Fe3ScIr2O9 [P6_3/mcm] by r²SCAN -> energy gain of the lowest magnetic state found (collinear or noncollinear) over the trial's own order 16.7 meV per magnetic atom, energy gain of noncollinear order at fixed geometry 23.7 meV per magnetic atom, angle between the closest noncollinear magnetic moments 120 deg, energy gain of noncollinear order over the lowest collinear state 16.7 meV per magnetic atom, noncoplanar stabilization energy relative to the most stable coplanar or collinear spin configuration 0.0 meV per magnetic atom, energy of the FM state above the lowest magnetic order (collinear or noncollinear) 311 meV per magnetic atom